Computed values

Task: estimate the mBEEF result for Fe2Co (space group P-3m1).
Answer: total magnetic moment per atom 2.4 μ_B/atom